| Formula | Space group | Functional | Result |
|---|---|---|---|
| ZrTa5B6 | C2/m | SG4 | conventional cell volume 293.0 Å³; number of formula units Z 2 |
| Y₂Pt | No. 62 | PET-OMat-S (machine-learned potential) | volume of the unit cell 303.4 Å³; number of formula units Z 4 |
| Ca₃Ag₇Ge₄ | No. 12 | DFT (r2SCAN) | cell volume V (28 atoms) 568.1 Å³ |
| BiSBr | No. 59 | r²SCAN+rVV10 | conventional cell volume 166.9 Å³; number of formula units Z 2 |